Computed values

- rutile germanium dioxide (P4₂/mnm): optB86b-vdW formation enthalpy -1.79 eV/atom; vs measured: formation enthalpy = -580.2 kJ/mol (crII, 298.15 K)
- Rh(001) on Pt2Si(100) (ThH2 structure): r2SCAN+rVV10 metal–substrate distance 2.05 Å
- V₂RuSi (Ama2): r2SCAN nearest-neighbour spacing d(V–V) 2.30 Å, V–Ru nearest-neighbor distance 2.34 Å, Ru–Si nearest-neighbor distance 2.56 Å
- BaPbHf₂O₆ (Pmm2): PBEsol effective mass of electrons 0.95 m_e
- LaRu₂Ge₂ (I4/mmm): r2SCAN cell volume per atom 18.8 Å3/atom
- GaB₄As₃PSb (P1): r2SCAN d_max from Sb to its first coordination shell 2.292 Å
- Ca₂Pd₄AuGa₃ (P-4m2): r2SCAN imaginary part of the interband dielectric function at 3 eV 7.5, imaginary part of the interband dielectric function at 5 eV 5.2
- ZrRh₂Li (P4/mmm), under +1.2% shear between [110] and [001]: HSE12 lowest zone-center optical phonon frequency (negative if imaginary) 132.2 cm-1
- PdTe₂ (palladium ditelluride) (Pnma): r2SCAN+rVV10 absorption cross section per unit volume of a small sphere in water from 400 to 700 nm 16 μm²/μm³, absorption cross section per unit volume of a small sphere in water from 700 to 1350 nm 3.6 μm²/μm³
- Pr₄Si₂O₇Se₃ (I4₁/amd): r2SCAN shifted to the HSE06 gap n_o(589 nm) 2.38, index of refraction for c-polarized light (589 nm) 2.37
- K₂Os(NO)(NO₂)₂Cl₃ (P2₁/m): r2SCAN electron density-of-states effective mass 5.8 m_e, effective DOS N_c (T = 300 K) 3.5e+20 cm^-3, energy separation to the next conduction band 0.04 eV, hole effective mass m_p* 8.5 m_e, density-of-states mass m_d* for holes 11 m_e, effective density of states in the valence band at 300 K 9.2e+20 cm^-3
- Pd₉Al₂Bi (P4/mmm): r2SCAN cell volume per atom 15.4 Å3/atom
- La₃Pd₂AgIn₃ (P-62m): r2SCAN La 5d orbital occupancy per atom 2.1, occupied La 5d band centre relative to E_F -2.08 eV, La 4f orbital occupancy per atom 0.2, occupied La 4f band centre relative to E_F -1.55 eV, Pd 4d orbital occupancy per atom 9.2, occupied Pd 4d band centre relative to E_F -3.16 eV
- Nb2Pt9Cu (P4/mmm): r2SCAN Nb 4d contribution to N(E_F) in states per eV per Nb atom 0.29, Pt 5d contribution to N(E_F) in states per eV per Pt atom 0.42, Cu 3d contribution to N(E_F) in states per eV per Cu atom 0.28
- Rh2In (Pnma): r2SCAN R(450 nm) 58 %, R(550 nm) 63 %, R(633 nm) 67 %, R(650 nm) 68 %
- Ca₃Pt₄Ga₇ (C2/m): r2SCAN cell volume per atom 18.5 Å3/atom